First-principles data

Q: What does r2SCAN meta-GGA give for Bi3 Cl1 O4 (space group C2/c, monoclinic)?
A: The elastic constant (C44) is 23.5 GPa, the elastic constant (C55) is 18.1 GPa, the elastic constant (C66) is 21.8 GPa, the elastic constant (C15) is 1.1 GPa, the elastic constant (C25) is 3.6 GPa and the elastic constant (C35) is -12.5 GPa.

Task: estimate the r2SCAN+U result for B2 Hf1 Ni5 O10 (space group Pnma, orthorhombic).
Answer: elastic constant (C11) 309 GPa, elastic constant (C12) 114 GPa, elastic constant (C13) 131 GPa, elastic constant (C22) 257 GPa, elastic constant (C23) 104 GPa and elastic constant (C33) 374 GPa

Task: estimate the r2SCAN+U result for Mg14 O16 V1 Zn1 (space group P4/mmm, tetragonal).
Answer: elastic constant (C11) 315 GPa, elastic constant (C12) 97.6 GPa, elastic constant (C13) 96.5 GPa, elastic constant (C33) 315 GPa, elastic constant (C44) 144 GPa and elastic constant (C66) 144 GPa

Task: estimate the r2SCAN meta-GGA result for Ge3 Y5 (space group P6₃/mcm, hexagonal).
Answer: elastic constant (C11) 168 GPa, elastic constant (C12) 42.5 GPa, elastic constant (C13) 34.2 GPa, elastic constant (C33) 120 GPa and elastic constant (C44) 50.4 GPa

Task: estimate the r2SCAN meta-GGA result for C1 K1 N1 S1 (space group Pbcm, orthorhombic).
Answer: elastic constant (C44) 9.0 GPa, elastic constant (C55) 7.7 GPa and elastic constant (C66) 19.0 GPa

Q: What does r2SCAN+rVV10 give for F7 Sb2 (space group P2₁/m, monoclinic)?
A: The elastic constant (C46) is -6.5 GPa.

Task: estimate the r2SCAN meta-GGA result for B1 Bi2 Nb4 (space group I4/m, tetragonal).
Answer: elastic constant (C11) 174 GPa, elastic constant (C12) 49.1 GPa, elastic constant (C13) 79.8 GPa, elastic constant (C33) 276 GPa, elastic constant (C44) 74.1 GPa and elastic constant (C66) 64.2 GPa

Q: What does r2SCAN meta-GGA give for AgHf2(PO4)3 (space group R-3c)?
A: The elastic constant (C11) is 206 GPa, the elastic constant (C12) is 101 GPa, the elastic constant (C13) is 90.3 GPa, the elastic constant (C33) is 159 GPa, the elastic constant (C44) is 54.1 GPa and the elastic constant (C14) is -12.4 GPa.

Q: What does r2SCAN meta-GGA give for Ga2 O7 Ti2 (space group P2₁/c, monoclinic)?
A: The elastic constant (C46) is 18.0 GPa.

Task: estimate the r2SCAN meta-GGA result for CuRhVS4 (space group Imma).
Answer: elastic constant (C44) 40.6 GPa, elastic constant (C55) 36.9 GPa and elastic constant (C66) 36.2 GPa

Q: What does r2SCAN+rVV10 give for Am4 Se5 Sm1 (space group R3̄m, rhombohedral)?
A: The elastic constant (C11) is 111 GPa, the elastic constant (C12) is 28.3 GPa, the elastic constant (C13) is 45.6 GPa, the elastic constant (C33) is 90.6 GPa, the elastic constant (C44) is 60.1 GPa and the elastic constant (C14) is 26.5 GPa.

Task: estimate the r2SCAN+rVV10 result for Ba2 Ca1 Ga2 P4 (space group C2/m, monoclinic).
Answer: elastic constant (C44) 22.2 GPa, elastic constant (C55) 28.0 GPa, elastic constant (C66) 35.4 GPa, elastic constant (C15) 1.9 GPa, elastic constant (C25) -0.7 GPa and elastic constant (C35) 8.0 GPa

Task: estimate the r2SCAN+rVV10 result for C₂₈H₃₂O₄S₂ (space group P1̄, triclinic).
Answer: elastic constant (C24) 7.4 GPa, elastic constant (C25) -6.7 GPa, elastic constant (C26) -10.3 GPa, elastic constant (C34) 1.4 GPa, elastic constant (C35) 1.8 GPa and elastic constant (C36) -1.8 GPa

Q: What does r2SCAN+rVV10 give for Ba3SnS5 (space group I4/mcm)?
A: The elastic constant (C11) is 64.4 GPa, the elastic constant (C12) is 21.1 GPa, the elastic constant (C13) is 33.0 GPa, the elastic constant (C33) is 72.4 GPa, the elastic constant (C44) is 33.8 GPa and the elastic constant (C66) is 23.9 GPa.

Q: What does r2SCAN+U give for N2 Ni1 O6 (space group Pa3̄, cubic)?
A: The elastic constant (C11) is 68.4 GPa, the elastic constant (C12) is 48.2 GPa and the elastic constant (C44) is 28.1 GPa.

Task: estimate the r2SCAN meta-GGA result for Fe1 Pb3 Zr5 (space group P6₃/mcm, hexagonal).
Answer: elastic constant (C11) 195 GPa, elastic constant (C12) 72.0 GPa, elastic constant (C13) 56.6 GPa, elastic constant (C33) 191 GPa and elastic constant (C44) 57.3 GPa

Task: estimate the r2SCAN meta-GGA result for Br2 C4 Cs2 N4 Pt1 (space group C2/c, monoclinic).
Answer: elastic constant (C11) 22.2 GPa, elastic constant (C12) 8.1 GPa, elastic constant (C13) 1.9 GPa, elastic constant (C22) 17.0 GPa, elastic constant (C23) 8.0 GPa and elastic constant (C33) 16.2 GPa

Task: estimate the r2SCAN meta-GGA result for Y3GaC (space group Imma).
Answer: elastic constant (C44) 53.4 GPa, elastic constant (C55) 59.1 GPa and elastic constant (C66) 58.9 GPa

Q: What does r2SCAN meta-GGA give for Bi2 Ir2 Nb1 Sc1 (space group Pmn2₁, orthorhombic)?
A: The elastic constant (C11) is 221 GPa, the elastic constant (C12) is 102 GPa, the elastic constant (C13) is 103 GPa, the elastic constant (C22) is 216 GPa, the elastic constant (C23) is 102 GPa and the elastic constant (C33) is 221 GPa.

Task: estimate the r2SCAN meta-GGA result for As1 Nb1 (space group P6̄m2, hexagonal).
Answer: elastic constant (C11) 239 GPa, elastic constant (C12) 97.0 GPa, elastic constant (C13) 135 GPa, elastic constant (C33) 351 GPa and elastic constant (C44) 170 GPa

Task: estimate the r2SCAN meta-GGA result for Co2 Pd2 Pt5 (space group P1̄, triclinic).
Answer: elastic constant (C44) 67.3 GPa, elastic constant (C55) 80.4 GPa, elastic constant (C66) 78.8 GPa, elastic constant (C14) 0.5 GPa, elastic constant (C15) -21.8 GPa and elastic constant (C16) -2.7 GPa

Task: estimate the r2SCAN+rVV10 result for C₆H₈Ag₂N₄O₆S (space group P1̄, triclinic).
Answer: elastic constant (C11) 31.9 GPa, elastic constant (C12) 24.0 GPa, elastic constant (C13) 28.1 GPa, elastic constant (C22) 41.5 GPa, elastic constant (C23) 24.2 GPa and elastic constant (C33) 116 GPa

Task: estimate the r2SCAN+rVV10 result for Ba1 Sb3 (space group C2/m, monoclinic).
Answer: elastic constant (C46) -1.2 GPa

Q: What does r2SCAN meta-GGA give for Al1 Sc1 (space group P4/mmm, tetragonal)?
A: The elastic constant (C11) is 120 GPa, the elastic constant (C12) is 52.7 GPa, the elastic constant (C13) is 70.2 GPa, the elastic constant (C33) is 107 GPa, the elastic constant (C44) is 87.3 GPa and the elastic constant (C66) is 70.0 GPa.